GeOF2 (Pnna), holes; HSE06 + SOC (remark: The holes are so heavy that they may hop rather than move in bands, which the calculation assumes); highest power factor over relaxation time (300 K) 19 ×10¹⁰ W/(m K² s); highest power factor over relaxation time (600 K) 20 ×10¹⁰ W/(m K² s); highest power factor over relaxation time (900 K) 20 ×10¹⁰ W/(m K² s)
OTi₅ (C2/c, no. 15); r²SCAN (remark: metallic, and in good metals electrons carry most of the heat); bulk over shear modulus 4.18; longitudinal sound speed 6.33 km/s; transverse sound speed 2.70 km/s; mean sound speed 3.05 km/s; Debye temperature 369 K; minimum lattice thermal conductivity 1.1 W/(m K)
Ga₃PdRu₂ (Cmmm, no. 65), (010) facet, outermost layer Ga, subsurface Ru; r²SCAN; outer atoms move out from slab middle (Ga) 0.08 Å
Mo₃TaTi₂ (Cmmm, no. 65), +2% uniaxial strain along [100]; HISS; lowest optical phonon at the zone centre (negative if imaginary) 110.6 cm⁻¹